Simulation summary

The (22-1) surface of Ca2CoRu3B4 (C2) (no spin) was studied in DFT-r2SCAN, where its surface energy per unit area equals 1.66 J m⁻².
Ca2In5Bi5 (C2/m, no. 12) was studied in r2SCAN+rVV10, where its plasma frequency equals 3.03 eV, its RMS Fermi velocity equals 5.89 ×10⁵ m/s, its resistivity–mean free path product (ρλ) equals 33.8 ×10⁻¹⁶ Ω m², its smallest intraband plasma frequency equals 1.87 eV, its maximum plasma frequency equals 3.75 eV and its figure of merit ρλ along the optimal transport axis equals 23.1 ×10⁻¹⁶ Ω m².